* monoclinic Cu2Ga2SeS3 (space group No. 5): r²SCAN+D3(BJ)-ATM cell volume 306.0 Å³, number of formula units Z 2
* hexagonal Lu3CuSiS7 (space group No. 173): r²SCAN cell volume (Z = 2) 464.6 Å³
* cubic RuSi (space group No. 216): AM05 cell volume (Z = 4) 145.3 Å³, volume per atom 18.16 Å³
* rock-salt TlBr: r²SCAN cell volume 298.6 Å³, number of atoms in the cell 8
* tetragonal Zn5O4Cl2 (space group No. 115): r²SCAN+rVV10 cell volume (Z = 1) 159.5 Å³
* orthorhombic KFeNp2S4 (space group No. 63): r²SCAN cell volume 763.8 Å³, number of atoms in the cell 32
* tetragonal PbZn3S4 (space group No. 121): PET-MAD-S 1.6 (machine-learned potential) cell volume 365.0 Å³, number of formula units Z 2, volume per atom 22.81 Å³
* cubic KFeO2 (space group No. 227): r²SCAN+U cell volume 604.5 Å³, number of atoms in the cell 32
* Mg3RuC4 (space group Immm): MACE-MPA-0 (machine-learned potential) cell volume (Z = 2) 180.4 Å³, volume per atom 11.27 Å³
* orthorhombic K2SnSe3 (space group No. 64): r²SCAN+rVV10 cell volume (Z = 8) 1408 Å³
* tetragonal CrPt12Al3 (space group No. 123): r²SCAN cell volume (Z = 1) 235.8 Å³
* SrZnF4 (space group Cmcm): GGA-PBEsol cell volume (Z = 4) 340.2 Å³
* orthorhombic InAlAsBi (space group No. 17): r²SCAN cell volume 240.6 Å³, number of formula units Z 2
* orthorhombic CsAgUTeS2 (space group No. 63): r²SCAN cell volume (24 atoms) 783.6 Å³
* triclinic Mg2ZnNiF8 (space group No. 2): GGA-PBEsol cell volume 133.8 Å³, number of atoms in the cell 12, volume per atom 11.15 Å³
* cubic In4PN3 (space group No. 215): PET-MAD-S 1.6 (machine-learned potential) cell volume (8 atoms) 142.2 Å³